Simulation summary

Formula & Symmetry & System & Method & Result \\
\hline
Ti(AsO4)F & C2/c & (101) surface, ending in 0.5 F (out of TiAsF) over O, O, TiAsF0.5 (out of TiAsF) and O, from the bulk band edges & r²SCAN & E$_{vac}$ − E$_{VBM}$ 9.6 eV \\
Pt$_{2}$Pd$_{8}$Mo & P$\bar{1}$ & - & r²SCAN & density of states at the Fermi level with spin-orbit coupling 0.82 per eV per atom \\
chromium vanadate & C2/m & - & r²SCAN+U & avg. spin mag. moment per Cr (own + induced) 3 μB \\
Sc$_{2}$CuAuO$_{4}$ & P$\bar{6}$m2 & at p = 4 GPa & AM05 & volume 13 A^3/atom \\